Simulation summary

CsCl-type AlRh / BLYP / unit cell volume (Z = 1): 28.39 Å³ / volume per atom: 14.20 Å³
V$_2$GeSi$_3$ in Amm2 / PET-MAD-S 1.6 (machine-learned potential) / unit cell volume: 154.1 Å³ / number of formula units Z: 2
Ni$_{16}$OS$_{15}$ in P-6m2 / r2SCAN meta-GGA / unit cell volume (32 atoms): 439.0 Å³
TlAuI$_2$ in R-3m / r2SCAN+rVV10 / unit cell volume (hexagonal axes, 12 atoms): 423.5 Å³ / volume per atom: 35.29 Å³
tetragonal CsScI₄ in No. 82 / r2SCAN+rVV10 / unit cell volume (12 atoms): 548.8 Å³
Ti$_3$Nb$_3$Pt$_2$ in Pmm2 / HSE06 hybrid DFT / unit cell volume: 131.3 Å³ / number of formula units Z: 1
hafnium monosulfide in P6$_3$mc / revPBE / unit cell volume (Z = 2): 85.04 Å³
Fe$_5$Pt$_3$ in Cmmm / SevenNet-0 (machine-learned potential) (remark: doubtful: it relaxed to a cell whose proportions differ from the given one's by over 8%) / unit cell volume (Z = 2): 213.8 Å³